formula	space group	system	functional	result
NbSeBr	R3m, No. 160	-	r2SCAN	me* (DOS) 5.3 m₀; effective density of states in the conduction band at 300 K 3.1e+20 per cm³; E(next same-spin CB) − E(lowest CB) 0.06 eV; exchange splitting between the conduction band minima of the two spin channels 0.15 eV; hole eff. mass 7.2 m₀; valence-band density-of-states effective mass 8.6 m₀
RbMgAlCl6	P-31c	-	r2SCAN+rVV10	me* (DOS) 0.51 m₀; effective density of states in the conduction band at 300 K 9.1e+18 per cm³; energy separation between the two lowest conduction bands 0.44 eV; hole eff. mass 6.1 m₀; valence-band density-of-states effective mass 15 m₀; hole effective density of states (Nv) at 300 K 1.4e+21 per cm³
La10Sn4O3	I4/mmm, No. 139	(001) slab	r2SCAN	WF 2.72 eV
Tb3NS3	Pnma, No. 62	-	r2SCAN	hole effective mass along the c axis 0.83 m₀; b-axis hole effective mass 2.2 m₀; a-axis hole mass mh,a 2.3 m₀